First-principles data

* SnNp3K2S8 (R3m): r2SCAN+rVV10 d_NN(Np–S) 2.62 Å, d_NN(Sn–S) 2.62 Å, d_NN(K–S) 3.02 Å